Calculated properties

r²SCAN+U run on SrCoP2O7 (space group P21/c, monoclinic) finished: total magnetic moment per atom = 0.0 μ_B/atom
HSE06 run on tetragonal silicon disulfide (space group I-42d, tetragonal), interstitial S (S_{i}) finished: (2+/0) CTL above the VBM = 0.59 eV, (2+/0) CTL below the CBM = 3.61 eV, (0/2-) CTL above the VBM = 3.58 eV, (0/2-) CTL below the CBM = 0.62 eV